DFT results

[r2SCAN+U+rVV10] MnInF3 [P-1]: bulk elastic modulus = 37 GPa
[r²SCAN] N₅Ti₆ [C2/m]: bulk elastic modulus = 247 GPa
[r2SCAN with spin–orbit coupling] AgBiP2S6 [P-1], electrons (remark: The undoped crystal's own electrons and holes change the coefficient by 10 μV/K or more up to 10¹⁸ per cm³ at 900 K, and the second set's often at heavier doping and lower temperature too. Those values hang on the gap, and on giving electrons and holes the same relaxation time. r2SCAN usually makes a gap too narrow. HSE06 gives these bands a gap of 1.56 eV): S (300 K, doping 1e+18 cm⁻³) = -430 μV K⁻¹, S (300 K, doping 1e+19 cm⁻³) = -238 μV K⁻¹, S (300 K, doping 1e+20 cm⁻³) = -86 μV K⁻¹, S (300 K, doping 1e+21 cm⁻³) = -21 μV K⁻¹
[r²SCAN] F₂OSb₂Sr₂Ti₂ [I4/mmm]: avg. Bader charge (Sr) = 1.59 e, avg. Bader charge (Ti) = 1.45 e, avg. Bader charge (Sb) = -1.47 e, avg. Bader charge (O) = -1.40 e, avg. Bader charge (F) = -0.87 e
[r2SCAN shifted to the HSE06 gap] CuSO4 [P-42c]: ordinary-ray index of refraction at a wavelength of 589 nm = 1.96, index of refraction along c at a wavelength of 589 nm = 1.86 [experiment: CuSO4 (hydrocyanite, orthorhombic, Pnma): refractive index = 1.7; CuSO4 (orthorhombic): refractive index = 1.739 (single value listed)]
[r2SCAN+U] cubic cobalt(II) oxide [Fm3̄m]: magnetization = 0.00 T, energy gain of the FM state over the most stable alternative spin configuration = -69.2 meV per magnetic atom
[r²SCAN] CuHfKS₃ [Cmcm]: linear pressure coefficient of E_g = -13.1 meV/GPa, calculated band-gap deformation potential dE_g/d ln V = 0.53 eV, calculated direct-gap volume deformation potential a_V = 0.09 eV, B = 40.6 GPa
[r²SCAN] BCLaNi [P4/nmm]: σ_abs/V for a small spherical nanoparticle in water at λ = 400–700 nm = 18 μm²/μm³, σ_abs/V for a small spherical nanoparticle in water at λ = 700–1350 nm = 6.8 μm²/μm³
[r²SCAN] Au₃Ba₂Ga₄In [P4̄m2]: imaginary part of the dielectric constant due to interband transitions at 0.5 eV = 62, imaginary part of the dielectric constant due to interband transitions at 0.75 eV = 33, imaginary part of the dielectric constant due to interband transitions at 1 eV = 24, imaginary part of the dielectric constant due to interband transitions at 1.25 eV = 24, imaginary part of the dielectric constant due to interband transitions at 1.5 eV = 21, imaginary part of the dielectric constant due to interband transitions at 2 eV = 21
[r2SCAN+rVV10] fergusonite GdNbO₄ (010)/zircon-type ZrSiO₄ (110): interface separation energy = 1.19 J/m^2, shortest interfacial contact distance = 2.05 angstrom, interface dipole potential = -0.75 eV
[r²SCAN] AlMoS₅Zr [R3m]: enthalpy of formation = -1.33 eV atom⁻¹
[r²SCAN] FeRhZr₄ [P4/mcc]: partial DOS of Zr 4d states at E_F per eV and Zr atom = 0.90, partial DOS of Fe 3d states at E_F per eV and Fe atom = 0.64, partial DOS of Rh 4d states at E_F per eV and Rh atom = 0.32
[r2SCAN+DMFT at 600 K with a fixed double counting] ordered W₀.₈₇₅Mo₀.₁₂₅ [R3̄m]: minimum of the magnetic-ion character at the VBM and at the CBM (DMFT, 0 if gapless or if the gap is set by a wide band) = 0.00 %
[r²SCAN] β-Al2TiO5 [Cmcm]: frequency of the strongest IR mode = 578 cm-1, intensity of the strongest IR band = 2301 km/mol, total infrared intensity = 8660 km/mol, max. polar LO freq. = 957 cm-1
[r2SCAN+rVV10] As₄Mg₅Rb₂ [Cmcm], hole self-trapping (remark: no self-trapped carrier was found): self-trapping energy = 0.00 eV
[HSE06] InY₂Zn, film with its surfaces parallel to the (110) planes, thickness of about 8 Å, with substitution of the outermost In by Ga: calculated energy gap = 0.00 eV
[r2SCAN+U] MoO₁₂P₃TiZn [R3c]: elastic shear modulus = 43.3 GPa, modulus of elasticity = 117 GPa, Poisson coefficient = 0.36, density = 3.64 g/cc, B = 135 GPa, A_U = 0.12
[r²SCAN] Co₃Y₄Zn [Pmm2]: NN Co–Co separation = 2.26 angstrom, Co–Zn nearest-neighbor distance = 2.48 angstrom, Y–Co nearest-neighbor distance = 2.85 angstrom, Y–Zn nearest-neighbor distance = 2.95 angstrom
[r2SCAN+U] Ag₂FeGaO₄ [P3̄m1], T/K = 600: lattice thermal conductivity = 9.3 W/m-K, lattice thermal conductivity κ_l in the absence of isotopic disorder = 9.4 W/m-K, lattice thermal conductivity κ_L for 100 nm grains = 7.0 W/m-K, phonon thermal diffusivity D_ph = 2.9 mm²/s, C_V per unit volume = 3.19 MJ/(m³ K), anharmonic phonon linewidth as a percentage of phonon frequency (weighted by heat capacity) = 3.9
[r2SCAN+rVV10 with HSE06 band edges] Cs2NaErCl6 [Fm-3m], interstitial Er, in the growth that favours it most: ΔE_f(q = +1) with the Fermi energy at the VBM = -1.34 eV, ΔE_f(q = 0) with the Fermi energy at the VBM = 4.08 eV, ΔE_f(q = -1) with the Fermi energy at the VBM = 10.26 eV
[r2SCAN with spin–orbit coupling] AgCuHgS₄Si [I4̄] (remark: The undoped crystal's own electrons and holes change the coefficient by 10 μV/K or more up to 10¹⁸ per cm³ at 600 K and up to 10¹⁹ at 900 K, and the second set's often at heavier doping and lower temperature too. Those values, of which some even have their sign reversed, hang on the gap, and on giving electrons and holes the same relaxation time. r2SCAN usually makes a gap too narrow. HSE06 gives these bands a gap of 1.45 eV): undoped electrical conductivity over relaxation time at 600 K = 0.021 ×10¹⁸ per Ω m s, undoped electrical conductivity over relaxation time at 900 K = 0.28 ×10¹⁸ per Ω m s
[HSE06] monoclinic NaSbS2 [C2/c], (001) surface, ending in NaSbS2 over NaSbS2, from the bulk band edges: E_vac − E_VBM = 4.99 eV
[r2SCAN+U+rVV10] Co₅MgNiO₁₂ [P1]: enthalpy of formation = -1.12 eV atom⁻¹
[r²SCAN] Cu₃Mo₂O₉ [P1̄]: Cu phonon band center = 201 cm-1, Mo phonon band center = 294 cm-1, O phonon band center = 438 cm-1